DFT results

r²SCAN gives Li3SrNbN3 [R-3] a mh (∥ ab) of 6.5 m_e and a hole effective mass along the c axis of 12 m_e.
r²SCAN predicts that RbAg3Se2 [C2/m, #12] has a hole mass along the b-axis of 0.27 m_e, an effective mass of holes at 6° to the ab-plane normal of 3.4 m_e and a valence-band hole effective mass at an angle of 6° to a of 5.9 m_e.
r²SCAN gives CaLaCuS3 [Pnma, #62] a hole effective mass along the c axis of 0.54 m_e, a hole effective mass along [100] of 1.3 m_e and a hole mass along the b-axis of 1.4 m_e.
r²SCAN gives Li3CrPu2S6 [C2/m, #12] a hole effective mass along [100] of 1.7 m_e and a hole mass along the b-axis of 6.9 m_e.
r²SCAN+rVV10 predicts that K4La3ScS8 [R-3m, #166] has a mh (∥ ab) of 0.93 m_e and a hole effective mass along the c axis of 3.9 m_e.
r²SCAN+rVV10 predicts that CsLiNbCl6 [P-31c, #163] has a mh (∥ ab) of 15 m_e.
r²SCAN+U gives SrNi2Fe(PO4)3 [Imma, #74] a hole effective mass along [100] of 4.1 m_e, a hole mass along the b-axis of 8.7 m_e and a hole effective mass along the c axis of 14 m_e.
r²SCAN+rVV10 gives Cs3PrAc2Te6 [C2/m, #12] a hole effective mass along [100] of 0.62 m_e, a hole mass along the b-axis of 0.62 m_e and an out-of-plane hole effective mass (⊥ ab) of 2.7 m_e.